Simulation summary

| Crystal | Symmetry | System | Functional | Remark | Result |
|---|---|---|---|---|---|
| NaSr3SbO6 | R-3c | - | HSE06 | - | high-frequency dielectric constant ε∞ 3.26; RI 1.81; birefringence 0.031; reflectivity below the band gap 0.083; αe 16.4 Å³ per formula unit |
| C39H31NO4S | P1 | - | r2SCAN+rVV10 | - | electron DOS effective mass 5.9 mₑ; Nc at room temperature 3.6e+20 cm^-3; ΔE to next CB 0.19 eV; valence band DOS mass 13 mₑ; valence-band effective DOS at room temperature 1.2e+21 cm^-3; energy separation ΔE to the next valence band 0.70 eV |
| HoErCF2 | P3m1 | - | r2SCAN | - | CBM effective mass 0.54 mₑ |
| CO2-III | Cmce | - | r2SCAN+rVV10 | doubtful: it includes the strain energy of another functional's geometry | formation energy from the elements -1.35 eV/atom |
| Ta2Si | I4/mcm | biaxially strained by +2.4% in the (110) plane | PBEsol | - | lowest zone-center optical phonon frequency (negative if imaginary) 93.35 cm-1 |
| ordered Ta0.5Nb0.5Re2Mo | P-4m2 | - | r2SCAN | - | computed band gap Eg 0.00 eV |
| CrFe3 | Pm-3n | - | r2SCAN | - | magnetic polarization J 1.33 T; spin polarization P at the Fermi energy -32 % |
| Ti4CuAg | P4/mmm | - | r2SCAN | - | Bader volume averaged over Ti sites 13.6 Å³; Bader volume averaged over Cu sites 18.1 Å³; Bader volume averaged over Ag sites 21.9 Å³ |